{"compound": "zirconium titanium niobium germanide ZrTi2NbGe2", "space_group": "P4mm", "method": "PET-OMat-S (machine-learned potential)", "lowest optical phonon at the zone centre (negative if imaginary) [cm⁻¹]": 110.8}
{"compound": "CaLaPS", "space_group": "R3m", "method": "hybrid DFT (HSE06)", "calculated least direct gap [eV]": 1.82, "calculated band gap with spin-orbit coupling [eV]": 1.42}